When ZrTaSn (I4/mmm) is calculated with r2SCAN, the modulus of elasticity in shear is 46.5 GPa, the E is 125 GPa, the Poisson's ratio (μ) is 0.35, the density ρ is 10.2 g/cc, the hydrostatic bulk modulus is 138 GPa and the elastic anisotropy index Aᵁ is 6.3.

When a vacancy of O next to interstitial H in rutile SnO2 (P42/mnm) is calculated with HSE06, the total magnetic moment in charge state +3 is 0 μB.

When Ti3S2Se4 (P-3m1) is calculated with r2SCAN+rVV10, the V/N is 21 Å³ per atom.

When TiPtSi (F-43m) (under an applied pressure of 4 GPa) is calculated with LDA, the calculated E_gap is 0.9 eV.

When NiZnGa (P42/mmc) is calculated with r2SCAN, the V/N is 15 Å³ per atom.

We ran a fit to the RPA's screening (on r2SCAN's bands) on LiHgBO3 (P-6) and found that its screening wave vector is 1.37 Å⁻¹.

When Sr5Sn3 (I4/mcm) is calculated with r2SCAN with spin–orbit coupling (remark: The undoped crystal's own electrons and holes change the coefficient by 10 μV/K or more up to 10²¹ per cm³ at 300 K, up to 10²¹ at 600 K and up to 10²¹ at 900 K, and the second set's often at heavier doping and lower temperature too. Those values, of which some even have their sign reversed, hang on the overlap, and on giving electrons and holes the same relaxation time. r2SCAN can close a real gap. HSE06 gives these bands no gap), the Seebeck coefficient S of the undoped material at 300 K is -9 μV K⁻¹, the Seebeck coefficient S of the undoped material at 600 K is -47 μV K⁻¹ and the Seebeck coefficient S of the undoped material at 900 K is -66 μV K⁻¹.

We ran r2SCAN on Ag5Al7 (Pm) and found that its spectral width of the hyperbolic regime is 0.00 eV and its mean ε2 over 800–2500 nm (interband only, no Drude term) is 64.

When aluminum nitride (10-10) contacted by titanium is calculated with r2SCAN with HSE06 band edges (remark: this method failed its lab check), the n-type Schottky barrier height is 2.00 eV and the p-type Schottky barrier height is 3.61 eV.

When Al6PAs5 (R3) (on the lattice of Ga6PAs5) is calculated with r2SCAN, the calculated E_gap is 2.1 eV.

We ran r2SCAN+rVV10 with HSE06 band edges on P42/mnm TaO2(100) on P63/mmc Li3P(10-10), fit 2 (remark: this method failed a lab check: a barrier's change between two metals on one substrate) and found that its n-type Schottky barrier height is 0.359 eV and its p-type Schottky barrier height is 0.926 eV.

When CsSm2CuSe4 (Cmcm) (calculated at 300 K) is calculated with r2SCAN+rVV10, the 50% quantile of the κL-weighted phonon frequency distribution for a 100 nm grain size is 43 cm^-1 and the 90% quantile of the κL-weighted phonon frequency distribution for a 100 nm grain size is 88 cm^-1.